Simulation summary

SrCsI₃ (Pm-3m, #221) by DFT (PBEsol) (remark: doubtful) → cell volume (5 atoms) 253.6 Å³, volume per atom 50.72 Å³
BiCuTe₂ (P3m1, #156) by DFT (PBEsol) → cell volume 126.3 Å³, number of atoms in the cell 4
Ni₂PtFe₃ (Cmmm, #65) by SevenNet-0 (machine-learned potential) → cell volume (Z = 2) 143.8 Å³
AgBa₃Li₂As₃ (P-6m2, #187) by r2SCAN+rVV10 → cell volume 243.9 Å³, number of formula units Z 1